{"compound": "LiCaBi", "space_group": "Pnma", "system": "at 600 K", "method": "r2SCAN+rVV10", "lattice contribution to the thermal conductivity parallel to a [W/(m·K)]": 1.7, "κ_lat (b axis) [W/(m·K)]": 1.6, "lattice thermal conductivity along the c axis [W/(m·K)]": 1.2}
{"compound": "Ti2PtBa4O10", "space_group": "Cmce, orthorhombic", "system": "absolute temperature 300 K", "method": "r²SCAN", "lattice contribution to the thermal conductivity [W/(m·K)]": 1.9, "κL (isotopically pure) [W/(m·K)]": 1.9, "lattice thermal conductivity including grain-boundary scattering (100 nm grains) [W/(m·K)]": 1.6, "phonon thermal diffusivity Dph [mm²/s]": 0.84, "ρc_v [MJ/(m³ K)]": 2.25, "heat-capacity-weighted anharmonic linewidth-to-frequency ratio in percent": 2.8}
{"compound": "Sr3GaP3", "space_group": "Cmce", "system": "at 600 K", "method": "r2SCAN+rVV10", "lattice contribution to the thermal conductivity [W/(m·K)]": 1.4, "κL (isotopically pure) [W/(m·K)]": 1.4, "lattice thermal conductivity including grain-boundary scattering (100 nm grains) [W/(m·K)]": 1.0, "phonon thermal diffusivity Dph [mm²/s]": 0.88, "ρc_v [MJ/(m³ K)]": 1.54, "heat-capacity-weighted anharmonic linewidth-to-frequency ratio in percent": 4.6}
{"compound": "KNaAl2O9As2", "space_group": "Pnma, orthorhombic", "system": "absolute temperature 300 K", "method": "r²SCAN", "lattice contribution to the thermal conductivity parallel to a [W/(m·K)]": 0.90, "κ_lat (b axis) [W/(m·K)]": 1.6}
{"compound": "vanadium monosulfide", "space_group": "Cmcm, orthorhombic", "system": "absolute temperature 600 K", "method": "r²SCAN", "lattice contribution to the thermal conductivity parallel to a [W/(m·K)]": 7.4, "κ_lat (b axis) [W/(m·K)]": 7.8, "lattice thermal conductivity along the c axis [W/(m·K)]": 11}
{"compound": "Li2BeSiO4", "space_group": "Pc", "system": "at 300 K", "method": "r²SCAN", "lattice contribution to the thermal conductivity parallel to a [W/(m·K)]": 28, "κ_lat (b axis) [W/(m·K)]": 26, "lattice thermal conductivity along the c axis [W/(m·K)]": 28}
{"compound": "NaLiNiPO4F", "space_group": "P2_1/c, monoclinic", "system": "absolute temperature 600 K", "method": "r2SCAN+U", "lattice contribution to the thermal conductivity parallel to a [W/(m·K)]": 1.4, "κ_lat (b axis) [W/(m·K)]": 1.6, "lattice thermal conductivity along the c axis [W/(m·K)]": 1.6}
{"compound": "LaBS3", "space_group": "Pna2_1, orthorhombic", "system": "absolute temperature 300 K", "method": "r²SCAN", "lattice contribution to the thermal conductivity parallel to a [W/(m·K)]": 1.1, "κ_lat (b axis) [W/(m·K)]": 1.6, "lattice thermal conductivity along the c axis [W/(m·K)]": 2.1}
{"compound": "SnAlAgTe4", "space_group": "I-4, tetragonal", "system": "absolute temperature 300 K", "method": "r2SCAN+rVV10", "lattice contribution to the thermal conductivity parallel to a [W/(m·K)]": 2.1, "κ_lat (b axis) [W/(m·K)]": 2.1, "lattice thermal conductivity along the c axis [W/(m·K)]": 2.3}
{"compound": "MnK6S4", "space_group": "P6_3mc, hexagonal", "system": "absolute temperature 300 K", "method": "r2SCAN+rVV10", "lattice contribution to the thermal conductivity parallel to a [W/(m·K)]": 1.4, "κ_lat (b axis) [W/(m·K)]": 1.4, "lattice thermal conductivity along the c axis [W/(m·K)]": 1.4}
{"compound": "Al2BiS4", "space_group": "P4/nnc, tetragonal", "system": "absolute temperature 300 K", "method": "r²SCAN", "lattice contribution to the thermal conductivity parallel to a [W/(m·K)]": 4.0, "κ_lat (b axis) [W/(m·K)]": 4.0, "lattice thermal conductivity along the c axis [W/(m·K)]": 8.3}
{"compound": "AlGa7O12", "space_group": "P-1, triclinic", "system": "absolute temperature 300 K", "method": "r²SCAN", "lattice contribution to the thermal conductivity parallel to a [W/(m·K)]": 12, "κ_lat (b axis) [W/(m·K)]": 13, "lattice thermal conductivity along the c axis [W/(m·K)]": 14}
{"compound": "Cu2SiTe2Se", "space_group": "Cmc21", "system": "at 300 K", "method": "r²SCAN", "lattice contribution to the thermal conductivity [W/(m·K)]": 5.0, "κL (isotopically pure) [W/(m·K)]": 5.0, "lattice thermal conductivity including grain-boundary scattering (100 nm grains) [W/(m·K)]": 2.4, "phonon thermal diffusivity Dph [mm²/s]": 3.1, "ρc_v [MJ/(m³ K)]": 1.61, "heat-capacity-weighted anharmonic linewidth-to-frequency ratio in percent": 1.5}
{"compound": "BiRuSe", "space_group": "P21/c", "system": "at 600 K", "method": "r²SCAN", "lattice contribution to the thermal conductivity parallel to a [W/(m·K)]": 5.6, "κ_lat (b axis) [W/(m·K)]": 5.3, "lattice thermal conductivity along the c axis [W/(m·K)]": 5.7}
{"compound": "Pt2Tl2O7", "space_group": "Fd-3m, cubic", "system": "absolute temperature 600 K", "method": "r²SCAN", "lattice contribution to the thermal conductivity [W/(m·K)]": 5.0, "κL (isotopically pure) [W/(m·K)]": 5.0, "lattice thermal conductivity including grain-boundary scattering (100 nm grains) [W/(m·K)]": 3.2, "phonon thermal diffusivity Dph [mm²/s]": 1.6, "ρc_v [MJ/(m³ K)]": 3.18, "heat-capacity-weighted anharmonic linewidth-to-frequency ratio in percent": 2.2}
{"compound": "Li6CuB4O10", "space_group": "P-1", "system": "at 600 K", "method": "r²SCAN", "lattice contribution to the thermal conductivity [W/(m·K)]": 2.2, "κL (isotopically pure) [W/(m·K)]": 2.2, "lattice thermal conductivity including grain-boundary scattering (100 nm grains) [W/(m·K)]": 2.1, "phonon thermal diffusivity Dph [mm²/s]": 0.60, "ρc_v [MJ/(m³ K)]": 3.70, "heat-capacity-weighted anharmonic linewidth-to-frequency ratio in percent": 7.8}